Computed values

Formula  Space group  experimental value  Theory  Calculated least direct gap [eV]
Sc2S3  Immm  Sc2S3 (Fddd): band gap = 2.8 eV  r2SCAN+rVV10  1.96
Ag3Cl6F2Pt  C2/m  -  HSE06 hybrid DFT  0.12